Simulation summary

| compound | symmetry | functional | remark | result |
|---|---|---|---|---|
| Ta3Mo3Pt2 | R32 | LDA | - | cell volume V (hexagonal axes, 24 atoms) 378.7 Å³ |
| monoclinic BiLaRb₂S₄ | P2/m | r²SCAN | - | unit cell volume 238.9 Å³; number of formula units Z 1 |
| monoclinic Mg₃SOSe | Cc | PBE0 | - | volume of the conventional unit cell 463.4 Å³; number of formula units Z 4 |
| Ti2Au5As2 | P21/m | r2SCAN+rVV10 | - | cell volume (72 atoms) 1261 Å³; volume per atom 17.51 Å³ |
| trigonal Zn₂SrP₂ | P-3m1 | LDA | - | unit cell volume 96.18 Å³; number of formula units Z 1 |
| triclinic BiAgCu | P-1 | r2SCAN+rVV10 | - | volume of the unit cell (48 atoms) 1023 Å³; volume per atom 21.32 Å³ |
| hexagonal AlV₅C₂ | P-6m2 | PET-OMAD-S (machine-learned potential) | - | conventional cell volume 91.91 Å³; number of atoms in the cell 8 |
| cubic Ga₂Mg₆N | Fm-3m | r2SCAN+SOC | - | unit cell volume 631.0 Å³; number of atoms in the cell 36; volume per atom 17.53 Å³ |
| TaFeNi2 | I4/mmm | BEEF-vdW | - | conventional cell volume (Z = 2) 101.2 Å³ |
| cubic Al₂NiTa | Fm-3m | r²SCAN | - | conventional cell volume 230.2 Å³; number of formula units Z 4; volume per atom 14.38 Å³ |
| 3R-MoSe2 | R3m | GFN1-xTB (tight binding) | doubtful: it relaxed to a cell whose proportions differ from the given one's by over 8% | volume of the unit cell (hexagonal axes, 9 atoms) 181.6 Å³ |
| tetragonal VFeCs₂Se₄ | P4₂22 | r2SCAN+rVV10 | - | unit cell volume (Z = 2) 489.6 Å³ |
| hexagonal InNiBa | P6₃/mmc | r2SCAN+rVV10 | - | unit cell volume (Z = 2) 169.1 Å³ |
| antifluorite Rb2O | Fm-3m | r²SCAN | - | unit cell volume (Z = 4) 312.5 Å³ |
| SrNiO3 | P63mc | PET-OMat-S (machine-learned potential) | - | cell volume (Z = 2) 123.8 Å³; volume per atom 12.38 Å³ |
| SrPd2Pt2Ag | Imm2 | HSE | - | unit cell volume (Z = 2) 222.4 Å³ |
| SnGe | Pm | GFN1-xTB (tight binding) | - | cell volume V (12 atoms) 339.3 Å³ |
| rhombohedral Sn₃TiS₇Se | R3m | GGA-PBEsol | - | unit-cell volume (hexagonal axes, Z = 3) 816.2 Å³ |
| orthorhombic Ir₂MoHf₃ | Cmmm | PET-MAD-S 1.6 (machine-learned potential) | - | volume of the unit cell (12 atoms) 210.2 Å³ |
| chalcostibite-type copper antimony diselenide | - | r2SCAN+D4 | - | unit cell volume 377.1 Å³; number of atoms in the cell 16 |
| Cd2Zn2TeSe3 | Fmm2 | MACE-MPA-0+D3(BJ) (machine-learned potential) | - | volume of the unit cell 866.4 Å³; number of atoms in the cell 32 |
| tetragonal rubidium calcium niobate | P4/mmm | r²SCAN | - | cell volume 229.8 Å³; number of atoms in the cell 16 |
| Sn | Fm-3m | revPBE+D3(BJ) | - | cell volume 106.1 Å³; number of atoms in the cell 4 |
| orthorhombic Co₃Mn₃Zr₃Si₂Ge | Imm2 | MACE-MPA-0 (machine-learned potential) | - | conventional cell volume 330.7 Å³; number of formula units Z 2 |
| monoclinic PtNi₃Co₂Si₆ | Pm | BEEF-vdW | - | volume of the unit cell (12 atoms) 145.4 Å³; volume per atom 12.12 Å³ |
| rhombohedral HfSc₂MgO₆ | R3 | SevenNet-0 (machine-learned potential) | - | unit cell volume (hexagonal axes, 30 atoms) 354.7 Å³; volume per atom 11.82 Å³ |
| rhombohedral PoSe₂ | R-3m | rev-vdW-DF2 | - | volume of the conventional unit cell (hexagonal axes) 526.9 Å³; number of formula units Z 6; volume per atom 29.27 Å³ |
| orthorhombic KNaN₂O₄ | Fddd | r²SCAN | - | unit cell volume 986.2 Å³; number of formula units Z 8; volume per atom 15.41 Å³ |
| monoclinic ordered Sn₀.₅Si₀.₅O₂ | P2 | GGA-PBEsol | - | unit-cell volume (18 atoms) 251.7 Å³ |
| orthorhombic WTi | Cmmm | PET-MAD-S 1.6 (machine-learned potential) | - | unit cell volume (Z = 2) 64.49 Å³ |
| trigonal Mg₃S₂Se | P3m1 | PET-MAD-S 1.6 (machine-learned potential) | - | unit cell volume (Z = 2) 286.6 Å³ |
| orthorhombic CaSr₂P₄ | Fdd2 | MACE-MPA-0 (machine-learned potential) | - | unit cell volume 1404 Å³; number of atoms in the cell 56 |